DFT results

crystal & space group & method & result \\
\hline
V3Te4Se2 & C2/m & r2SCAN+SOC & dimensionless magnetic hardness (κ) 3.30; theoretical maximum energy product 11 kJ/m³; spin magnetisation 0.24 T \\
Zr$_{4}$MoN$_{5}$ & R$\bar{3}$m & PBEsol+DMFT & long-time d-shell moment in the paramagnet (maximum over sites) 0.353 Bohr magnetons; maximum instantaneous local moment of a d shell 1.715 Bohr magnetons; m*/m$_{band}$ 1.139 \\